Computed values

crystal & symmetry & method & spin moment per Co atom [μB] & expt. \\
\hline
RbCoF$_{3}$ & Pm-3m & vdW-DF-cx & 2.48 & RbCoF3 (phase not stated): ordered moment 3 μB (for Co, 4.2 K) \\